First-principles data

When Ba2CdTeO6 (R-3) (+3.6% biaxial strain in the (0001) plane, other dimensions held) is calculated with r2SCAN meta-GGA, the energy relative to the unstrained cell is 30.36 meV/atom and the mean in-plane stress, positive in tension is 8.405 GPa.
We ran BLYP on Rh2AgGe (Pm-3m, cubic) and found that its volume is 16.1 Å³/atom.
When YIrP (P63/mmc, hexagonal) is calculated with r2SCAN meta-GGA, the interband ε2 (3 eV) is 7.8 and the interband ε2 (5 eV) is 7.2.
When the (10-1) surface of Bi2Pd(SeO3)4 (P21/c) (ending in half a plane of Se2O4 over O, Bi, O, SeO, PdO2, SeO, O, Bi, O, Se2O4 and O, from the bulk band edges) is calculated with HSE06 hybrid DFT, the surface ionization energy is 7.07 eV.
We ran r²SCAN+rVV10 on ZnN4H8Te (P21, monoclinic) and found that its gap slope with pressure is 143 meV/GPa, its calculated gap slope with log volume is -3.08 eV, its calculated least direct gap slope with log volume is -3.13 eV and its hydrostatic bulk modulus is 21.5 GPa.
We ran DFT (PBEsol) on Li2SnS2Se (Cmc21) and found that its density is 3.293 g/cm³, its mean distance to the nearest neighbour is 2.414 Å, its lattice constant a is 12.15 Å, its lattice constant b is 6.975 Å, its lattice constant c is 6.562 Å and its mean distance from the Li site to its 4 nearest neighbours is 2.473 Å.
We ran r2SCAN meta-GGA on Y2Pd4ZnSn3 (P-4m2, tetragonal) and found that its volume is 20.7 Å³/atom.
We ran r²SCAN+rVV10 on Bi4InSe7 (P-3m1, trigonal) and found that its permittivity at 633 nm (ε1) is 17 and its permittivity at 633 nm (ε2) is 13.